- GeBi2Te4 (R-3m): DFT-LDA volume of the conventional unit cell (hexagonal axes, Z = 3) 643.3 Å³, volume per atom 30.63 Å³
- Tl4As2S5 (Cm): HSE06+D3 volume of the conventional unit cell (22 atoms) 568.9 Å³
- intermetallic La12Ni6Ga (Im-3): r2SCAN meta-GGA volume of the conventional unit cell (Z = 2) 1048 Å³
- Cu3AgSn2S4Se2 (P1): PET-OMat-S (machine-learned potential) volume of the conventional unit cell 271.5 Å³, number of formula units Z 1, volume per atom 22.62 Å³